Formula & Space group & Method & Result \\
\hline
SrZnOTe & No. 186 & r2SCAN meta-GGA & largest component of the Pockels tensor 2.84 pm/V; maximum n³r 27.3 pm/V; maximum electro-optic figure of merit n³r/ε (ε along the field) 2.79 pm/V \\
V2Se3 & No. 11 & r2SCAN meta-GGA & magnetization M 0.00 μB per atom \\